Tl3LaY2Se6 (C2/m, no. 12) / r²SCAN+rVV10 / Vzz at the La nucleus: 4.08 ×10²¹ V/m² / lanthanum electric field gradient (EFG) asymmetry parameter: 0.28 / absolute value of the nuclear quadrupole coupling constant of lanthanum: 20.3 MHz / highest NQR transition frequency for La: 4.32 MHz / Vzz at the Y nucleus: 0.76 ×10²¹ V/m² / yttrium electric field gradient (EFG) asymmetry parameter: 0.38
Co2FeSe4 (Cm) / r²SCAN / Vzz at the Fe nucleus: -4.66 ×10²¹ V/m² / iron electric field gradient (EFG) asymmetry parameter: 0.45